Simulation summary

formula  space group  theory  mean electron mass [m_e]
AgAl2AsSe2  I-4m2  DFT-r2SCAN  0.19
KMoO2F3  Imma  DFT-r2SCAN  4.40